Formula & Symmetry & Theory & Result \\
\hline
FeIr5 & P4/mmm & r2SCAN + spin-orbit coupling & orbital moment per Fe atom (M ∥ c) 0.081 μB; Fe orbital magnetic moment (spin quantization axis along a) 0.087 μB \\
FeCo2InC & P4/mmm & r2SCAN + spin-orbit coupling & Co orbital magnetic moment (spin quantization axis along a) 0.039 μB \\
KCrSnO4 & Pm & r2SCAN + spin-orbit coupling & Cr orbital moment for magnetization along the b axis -0.024 μB \\
NbFeB2 & Pnma & r2SCAN + spin-orbit coupling & Nb orbital moment for magnetization along the b axis -0.002 μB; Fe orbital moment for magnetization along the b axis 0.046 μB; Nb orbital magnetic moment (spin quantization axis along a) 0.001 μB \\
Cs2CrH5 & P4/mmm & r2SCAN + spin-orbit coupling & Cr orbital magnetic moment (spin quantization axis along a) -0.024 μB \\
CrMoSe2S2 & P-6m2 & r2SCAN + spin-orbit coupling & orbital moment per Se atom (M ∥ c) 0.003 μB; Se orbital moment for magnetization along [210] 0.004 μB \\
Ni5PtAl2 & Pbam & r2SCAN + spin-orbit coupling & Pt orbital magnetic moment (spin quantization axis along a) 0.026 μB; Pt orbital moment for magnetization along the b axis 0.024 μB \\
VCrFeSi & F-43m & r2SCAN + spin-orbit coupling & V orbital magnetic moment (spin quantization axis along a) -0.007 μB; Cr orbital magnetic moment (spin quantization axis along a) 0.012 μB; Fe orbital magnetic moment (spin quantization axis along a) 0.020 μB \\